DFT results

| crystal | space group | method | theoretical band-gap energy [eV] |
|---|---|---|---|
| MgPuN<sub>2</sub> | C2/m | HSE06 | 1.90 |